When TiWNi2B2 (space group Pmn21) is calculated with DFT-r2SCAN, the total magnetic moment per atom is 0.00 μ_B/atom.